Computed values

Crystal, Space group, Functional, Result
TaFeAl10, "P312, trigonal", PET-OMat-S (machine-learned potential), unit-cell volume (12 atoms) 184.3 Å³
gadolinium oxyselenide (Gd2O2Se), "P-3m1, trigonal", DFT (PBE), unit-cell volume 91.30 Å³; number of formula units Z 1